Simulation summary

Pd3Te2 (palladium telluride) (Cmcm) | r2SCAN+rVV10 | cell volume V (Z = 4): 391.8 Å³
Ni2HfO5 (nickel hafnium oxide) (P21/c) | r2SCAN+U | cell volume V (32 atoms): 339.5 Å³ | volume per atom: 10.61 Å³
NaAlH4 (I-4m2) | MACE-MPA-0 (machine-learned potential) | cell volume V: 141.4 Å³ | number of formula units Z: 2
Pb3HfTi2O9 (lead hafnium titanium oxide) (P4mm) | SevenNet-0 (machine-learned potential) | cell volume V: 209.3 Å³ | number of atoms in the cell: 15
Ba4Zn3Al intermetallic (Pmm2) | PET-OMAD-S (machine-learned potential) | cell volume V: 271.7 Å³ | number of atoms in the cell: 8
CoSe (cobalt(II) selenide) (P63/mmc) | SevenNet-0 (machine-learned potential) | cell volume V: 58.04 Å³ | number of formula units Z: 2
Pt2Br5ClI2 (Cm) | r2SCAN+D3(BJ) | cell volume V: 554.8 Å³ | number of atoms in the cell: 20
Zn5Ga (Cmmm) | r²SCAN | cell volume V (Z = 2): 178.2 Å³